HfZn₃ [P4/mmm]; LDA (remark: doubtful); Fermi-surface average of vF: 6.537 10⁵ m/s
D022 VNi₃; PBEsol; Fermi-surface average of vF: 2.734 10⁵ m/s; direction-averaged Drude plasma frequency: 3.869 eV; intraband plasma frequency ωp (E ∥ ab): 3.871 eV; Drude plasma frequency for light polarized along c: 3.866 eV; bulk resistivity × MFP, directional mean: 11.66 10⁻¹⁶ Ω m²; resistivity–mean free path product in the basal plane: 11.90 10⁻¹⁶ Ω m²
Ni2AuZn [I4/mmm]; HSE06; Fermi-surface average of vF: 6.998 10⁵ m/s
CrAl₂ [P6/mmm]; PBEsol (remark: doubtful); Fermi-surface average of vF: 2.270 10⁵ m/s
CdLaAuGa [F-43m]; LDA (remark: doubtful); Fermi-surface average of vF: 8.515 10⁵ m/s
NiAs-type titanium monoselenide, under biaxial strain of +1% in the (11-20) plane; rVV10 (remark: doubtful); Fermi-surface average of vF: 2.240 10⁵ m/s
AuInPd₂ [P4/mmm]; vdW-DF2 (remark: doubtful); Fermi-surface average of vF: 7.536 10⁵ m/s
Y₂InS [R-3m]; HSE06 (remark: doubtful); Fermi-surface average of vF: 5.304 10⁵ m/s